Computed values

According to DFT-r2SCAN, BeS3SeZn3 [#160] has an effective mass of electrons of 0.21 m_e.
At the r2SCAN+U level, CrF6FeK [#15] shows a calculated bandgap energy of 2.67 eV.
According to DFT-PBEsol, CdSeTeZn [#25] (remark: without LO-TO splitting) has a highest phonon wavenumber at q = 0 (without LO–TO splitting) of 184 cm-1.
At the DFT-HSE06 level, a Nb substitutional on Mo next to a vacant Mo site in 2H-MoS2 [#194] shows a total spin moment for q = -2 of 1 μB.
At the r2SCAN+rVV10 level, Ti3NbAl2 [P-3m1] shows a shear modulus G of 69 GPa and a Young's modulus of 176 GPa.
At the DFT-r2SCAN level, RbPt2F11 [Ibam] shows a convex hull distance ΔE_hull of 4 meV per atom, a cohesive energy of the solid of 3.21 eV atom⁻¹, a volumetric mass density of 4.53 g/cm³ and a formation enthalpy with spin-orbit coupling of -1.696 eV atom⁻¹.
At the DFT-r2SCAN level, GaNTi3 [#221] shows a ΔH_f of -1.06 eV atom⁻¹.
At the r2SCAN+rVV10 with HSE06 band edges level, a Se substitutional on Br in beta-BrNZr (optimal growth conditions for forming the defect) (remark: further charges may be stable) shows a formation energy for E_F in the middle of the band gap of 1.00 eV.
At the DFT (LDA) level, BiCdInTe [#160] (using the CdInSbTe cell parameters) shows an incompressibility of 56 GPa.
According to DFT-r2SCAN, the Sb 3d level in Ge3O9Sb2 [#176] (reference: antimony, in space group 166) has a VBM-referenced binding energy (BE) of 528.81 eV, a core-level ΔE_b of 0.61 eV, a core-level shift excluding final-state screening of -1.47 eV and a core-hole screening contribution to the binding energy shift of 2.08 eV.
According to r2SCAN+D3(BJ), In2Ga6Se7S [P3m1] (+1% biaxial strain in the (0001) plane) has a calculated bandgap energy of 0.98 eV.
At the r2SCAN+rVV10 level, CaHgO2 [#166] shows a ΔH_f of -1.95 eV atom⁻¹.
At the r2SCAN+rVV10 level, Ag2HgSiTe2Se2 [Fmm2] shows a ∂E_g/∂p of 8.1 meV/GPa, a calculated volume deformation potential of the band gap a_V of -0.40 eV, a calculated direct band gap deformation potential ∂E_g,dir/∂ln V of -0.29 eV and a bulk modulus B of 48.9 GPa.
According to DFT-PBEsol, CHfN3Zr3 [#107] has a ΔH_f of -1.71 eV atom⁻¹.
At the DFT-r2SCAN level, the Ga2GeO5 (010) surface [#2] shows a specific surface energy of 0.92 J/m².
According to DFT-r2SCAN, Fe2Ni7 [#189] (biaxial ε_∥ = -2.4%, (10-10) plane) has an average DOS within approximately ±0.2 eV of the Fermi level of 0.767 states/eV per atom, a DOS spin polarization near E_F of -64.08 %, a maximum local spin moment of 2.930 μB, a strain energy per atom of 16.55 meV per atom and a mean biaxial stress (tension positive) of -10.36 GPa.
According to r2SCAN with HSE06 band edges, a Se self-interstitial in Na2PtSe2 [#36] (optimal growth conditions for forming the defect) (remark: further charges may be stable) has a defect formation energy at the valence band maximum (q = 0) of 1.17 eV and a defect formation energy at the valence band maximum (q = -2) of 5.66 eV.
At the DFT-PBEsol level, CoFe2Ni [#123] (biaxial ε_∥ = -3%, (110) plane) shows a volume per atom of 10.5 A^3/atom.
According to DFT-r2SCAN, Ag8AlCa3 [#160] has a Bader volume averaged over Ca sites of 14.8 Å³, a Bader volume averaged over Ag sites of 22.9 Å³ and a Bader volume averaged over Al sites of 23.7 Å³.
According to MACE-MPA-0 (machine-learned potential), WNi4Al [F-43m] has a speed of sound (longitudinal, polycrystalline) of 5.580 km s⁻¹, an aggregate shear-wave velocity V_S of 2.784 km s⁻¹ and a Debye temperature Θ_D from the average sound velocity of 406.3 K.
At the MS0 level, AuBiCs3Rb2Sb [#160] shows an effective mass of electrons of 0.21 m_e.
At the DFT (LDA) level, HfN2STi [#107] (biaxial ε_∥ = +0.5%, (001) plane) (remark: without LO-TO splitting) shows a highest phonon wavenumber at q = 0 (without LO–TO splitting) of 678 cm-1.
According to DFT-r2SCAN, P2Rh7Sr3 [#166] has a density of states at the Fermi energy of 0.66 per eV per atom.
At the DFT-r2SCAN level, CrLaOS2 [#62] shows an effective density of states in the valence band at 300 K of 4.5e+19 cm^-3, a separation of the two highest valence bands in the VBM spin channel of 0.00 eV and a splitting between the highest spin-up and highest spin-down valence states of 0.07 eV.